formula	space group	experimental value	functional	result
Co5InTi4	P4/mmm, no. 123	-	r2SCAN+SOC	magnetic anisotropy constant K -0.23 MJ/m³; anisotropy energy E_ani -0.039 meV per magnetic atom; μ₀M_spin 0.36 T
FeMn3V4	Pmmm, no. 47	-	r2SCAN+SOC	magnetic anisotropy constant K 0.053 MJ/m³; anisotropy energy E_ani 0.0044 meV per magnetic atom; μ₀M_spin 0.16 T
Ni5Zn	Pmmn, no. 59	-	r2SCAN+SOC	magnetic anisotropy constant K 0.31 MJ/m³; anisotropy energy E_ani 0.026 meV per magnetic atom; magnetocrystalline anisotropy field μ₀H_A 1.7 T; dimensionless magnetic hardness (κ) 1.35; theoretical maximum energy product 43 kJ/m³; μ₀M_spin 0.47 T
CaLa2Ni6Pt3	R-3m, no. 166	-	r2SCAN+SOC	magnetic anisotropy constant K 1.56 MJ/m³; anisotropy energy E_ani 0.32 meV per magnetic atom; μ₀M_spin 0.11 T
Au2Mn2Pd2Pt	C2/m, no. 12	-	r2SCAN+SOC	magnetic anisotropy constant K 1.51 MJ/m³; anisotropy energy E_ani 0.52 meV per magnetic atom
Ni3Pt2	P21/m, no. 11	-	r2SCAN+SOC	magnetic anisotropy constant K 1.76 MJ/m³; anisotropy energy E_ani 0.24 meV per magnetic atom; magnetocrystalline anisotropy field μ₀H_A 8.2 T; dimensionless magnetic hardness (κ) 2.76; theoretical maximum energy product 58 kJ/m³; μ₀M_spin 0.54 T
Sc2Mn3Ir	P63/mmc	-	r2SCAN+SOC	magnetic anisotropy constant K 6.26 MJ/m³; anisotropy energy E_ani 1.3 meV per magnetic atom; magnetocrystalline anisotropy field μ₀H_A 54 T; dimensionless magnetic hardness (κ) 9.66; theoretical maximum energy product 17 kJ/m³; μ₀M_spin 0.29 T
F4Fr2Mn	I4/mmm, no. 139	-	r2SCAN+SOC	magnetic anisotropy constant K 0.063 MJ/m³; anisotropy energy E_ani 0.057 meV per magnetic atom
D019 Fe3Ge	P63/mmc, no. 194	saturation moment per atom 1.65 μB (ε (hexagonal))	r2SCAN+SOC	magnetic anisotropy constant K -1.10 MJ/m³; anisotropy energy E_ani -0.11 meV per magnetic atom; μ₀M_spin 1.82 T
Mn2O3F	Amm2	-	r2SCAN+SOC	magnetic anisotropy constant K 1.85 MJ/m³; anisotropy energy E_ani 0.36 meV per magnetic atom
Fe2IrRh9	P4/mmm, no. 123	-	r2SCAN+SOC	magnetic anisotropy constant K -1.77 MJ/m³; anisotropy energy E_ani -0.90 meV per magnetic atom
Zr4Co3Ir	Pmmm	-	r2SCAN+SOC	magnetic anisotropy constant K 1.09 MJ/m³; anisotropy energy E_ani 0.31 meV per magnetic atom; magnetocrystalline anisotropy field μ₀H_A 8.4 T; dimensionless magnetic hardness (κ) 3.59; theoretical maximum energy product 21 kJ/m³; μ₀M_spin 0.33 T
Pd12Pt3Ru	P4/mmm, no. 123	-	r2SCAN+SOC	magnetic anisotropy constant K -0.34 MJ/m³; anisotropy energy E_ani -0.52 meV per magnetic atom; μ₀M_spin 0.35 T
Cu6FeSe8Ti	P-42m, no. 111	-	r2SCAN+SOC	magnetic anisotropy constant K 0.12 MJ/m³; anisotropy energy E_ani 0.26 meV per magnetic atom; μ₀M_spin 0.07 T
CoIr3	P4/mmm, no. 123	-	r2SCAN+SOC	magnetic anisotropy constant K 6.08 MJ/m³; anisotropy energy E_ani 2.0 meV per magnetic atom; magnetocrystalline anisotropy field μ₀H_A 36 T; dimensionless magnetic hardness (κ) 6.46; theoretical maximum energy product 36 kJ/m³; μ₀M_spin 0.43 T
Co3Pt7	C2/m, no. 12	-	r2SCAN+SOC	magnetic anisotropy constant K 2.48 MJ/m³; anisotropy energy E_ani 0.73 meV per magnetic atom; magnetocrystalline anisotropy field μ₀H_A 8.7 T; dimensionless magnetic hardness (κ) 2.45; theoretical maximum energy product 103 kJ/m³; μ₀M_spin 0.72 T
NbCrB3	Cmcm	-	r2SCAN+SOC	magnetic anisotropy constant K 0.038 MJ/m³; anisotropy energy E_ani 0.011 meV per magnetic atom
Co2Rb2RhS4	Fmmm, no. 69	-	r2SCAN+SOC	magnetic anisotropy constant K 0.14 MJ/m³; anisotropy energy E_ani 0.061 meV per magnetic atom; μ₀M_spin 0.17 T
Fe5Ge	P-3m1	-	r2SCAN+SOC	magnetic anisotropy constant K 1.41 MJ/m³; anisotropy energy E_ani 0.13 meV per magnetic atom; magnetocrystalline anisotropy field μ₀H_A 1.7 T; dimensionless magnetic hardness (κ) 0.64; theoretical maximum energy product 871 kJ/m³; μ₀M_spin 2.09 T
Cl6CrTlY	C2, no. 5	-	r2SCAN+SOC	magnetic anisotropy constant K 0.22 MJ/m³; anisotropy energy E_ani 0.37 meV per magnetic atom; μ₀M_spin 0.18 T
CoGeLa2N	P21/m, no. 11	-	r2SCAN+SOC	magnetic anisotropy constant K 0.90 MJ/m³; anisotropy energy E_ani 0.59 meV per magnetic atom; μ₀M_spin 0.16 T
LaMn4Si4Y	P4/mmm, no. 123	-	r2SCAN+SOC	magnetic anisotropy constant K 0.46 MJ/m³; anisotropy energy E_ani 0.13 meV per magnetic atom
Ba4MnAs4	P42/nmc	-	r2SCAN+SOC	magnetic anisotropy constant K 0.40 MJ/m³; anisotropy energy E_ani 0.76 meV per magnetic atom; μ₀M_spin 0.12 T
K3Sc2CrSe6	C2/m	-	r2SCAN+SOC	magnetic anisotropy constant K 0.0001 MJ/m³; anisotropy energy E_ani 0.0003 meV per magnetic atom; μ₀M_spin 0.12 T
MoFeIr6	P4/mmm	-	r2SCAN+SOC	magnetic anisotropy constant K 2.40 MJ/m³; anisotropy energy E_ani 1.7 meV per magnetic atom
GaVMo3S8	R3m	-	r2SCAN+SOC	magnetic anisotropy constant K -1.27 MJ/m³; anisotropy energy E_ani -1.8 meV per magnetic atom; μ₀M_spin 0.10 T
schreibersite (Fe2NiP)	-	-	r2SCAN+SOC	magnetic anisotropy constant K 0.22 MJ/m³; magnetocrystalline anisotropy field μ₀H_A 0.44 T; dimensionless magnetic hardness (κ) 0.42; theoretical maximum energy product 288 kJ/m³; μ₀M_spin 1.26 T
NiPd2	Immm	-	r2SCAN+SOC	magnetic anisotropy constant K 0.34 MJ/m³; anisotropy energy E_ani 0.086 meV per magnetic atom; magnetocrystalline anisotropy field μ₀H_A 1.9 T; dimensionless magnetic hardness (κ) 1.44; theoretical maximum energy product 40 kJ/m³; μ₀M_spin 0.45 T
AsMn2PSr	I4mm, no. 107	-	r2SCAN+SOC	magnetic anisotropy constant K 0.45 MJ/m³; anisotropy energy E_ani 0.15 meV per magnetic atom
Co2Ge	Pnma	-	r2SCAN+SOC	magnetic anisotropy constant K 0.36 MJ/m³; anisotropy energy E_ani 0.038 meV per magnetic atom; magnetocrystalline anisotropy field μ₀H_A 1.5 T; dimensionless magnetic hardness (κ) 1.15; theoretical maximum energy product 69 kJ/m³; μ₀M_spin 0.59 T
AlTiV2	P4/mmm, no. 123	-	r2SCAN+SOC	magnetic anisotropy constant K 0.17 MJ/m³; anisotropy energy E_ani 0.032 meV per magnetic atom
Cr2CAs	P63/mmc	-	r2SCAN+SOC	magnetic anisotropy constant K -0.29 MJ/m³; anisotropy energy E_ani -0.043 meV per magnetic atom